{"formula": "CaMo on amorphous HfO2", "xc": "r²SCAN with HSE06 band edges", "remark": "a learned potential made the glass; doubtful", "Schottky barrier to the valence band [eV]": 4.643}
{"formula": "Fm-3m VN(100) on Pbca PdSe2(001)", "xc": "r²SCAN+rVV10 with HSE06 band edges", "remark": "this method failed a lab check: a barrier's change between two metals on one substrate", "Schottky barrier to the valence band [eV]": 0.46}
{"formula": "rhombohedral Bi2Se3 (0001) contacted by hexagonal TaS2 (0001)", "xc": "r²SCAN+rVV10 with HSE06 band edges", "remark": "this method failed a lab check: a barrier's change between two metals on one substrate", "Schottky barrier to the valence band [eV]": 0.185}
{"formula": "crystalline Ni3Rh/a-HfO2 stack, with 7 interfacial O atoms per nm²", "xc": "r²SCAN with HSE06 band edges", "remark": "a learned potential made the glass; doubtful", "Schottky barrier to the valence band [eV]": 2.366}
{"formula": "cubic PbS (110) contacted by Chevrel-phase Mo3Te4 (01-12)", "xc": "r²SCAN+rVV10 with HSE06 band edges", "remark": "this method failed a lab check: a barrier's change between two metals on one substrate", "Schottky barrier to the valence band [eV]": 0.12}
{"formula": "crystalline MoWC2 on amorphous Al2O3", "xc": "r²SCAN with HSE06 band edges", "remark": "a learned potential made the glass; doubtful", "Schottky barrier to the valence band [eV]": 3.906}
{"formula": "crystalline W3ZrN4/a-Al2O3 stack, with 7 interfacial O atoms per nm²", "xc": "r²SCAN with HSE06 band edges", "remark": "a learned potential made the glass; doubtful", "Schottky barrier to the valence band [eV]": 2.903}
{"formula": "crystalline Mo3Ir on amorphous HfO2 with 2 O/nm² between them", "xc": "r²SCAN with HSE06 band edges", "remark": "a learned potential made the glass; doubtful", "Schottky barrier to the valence band [eV]": 3.577}
{"formula": "Ru2P/InGaP2 (110)", "xc": "r²SCAN with HSE06 band edges", "remark": "this method failed its lab check", "Schottky barrier to the valence band [eV]": 1.11}
{"formula": "PtW on amorphous SiO2", "xc": "r²SCAN with HSE06 band edges", "remark": "a learned potential made the glass; doubtful", "Schottky barrier to the valence band [eV]": 4.538}
{"formula": "Al3Ni/a-ZrO2 stack", "xc": "r²SCAN with HSE06 band edges", "remark": "a learned potential made the glass; doubtful", "Schottky barrier to the valence band [eV]": 4.25}
{"formula": "Ir3Ca on amorphous ZrO2", "xc": "r²SCAN with HSE06 band edges", "remark": "a learned potential made the glass; doubtful", "Schottky barrier to the valence band [eV]": 4.068}
{"formula": "crystalline IrNb/a-HfO2 stack, with 7 interfacial O atoms per nm²", "xc": "r²SCAN with HSE06 band edges", "remark": "a learned potential made the glass; doubtful", "Schottky barrier to the valence band [eV]": 3.318}
{"formula": "GaN with an a-Nb0.8Ca0.2O2.2 overlayer", "xc": "r²SCAN with hybrid band edges", "remark": "a learned potential made the glass", "valence band offset E_v(GaN) − E_v(Nb0.8Ca0.2O2.2) [eV]": 1.30}